According to r2SCAN+U, Mn7CdO12 (Im-3) has a rate of change of the top mode's frequency with pressure of 4.6 cm-1/GPa, a −d ln ω_max/d ln V of 1.58, a minimum mode Grüneisen parameter for frequencies at or above 50 cm-1 of 0.1 and a B of 203 GPa.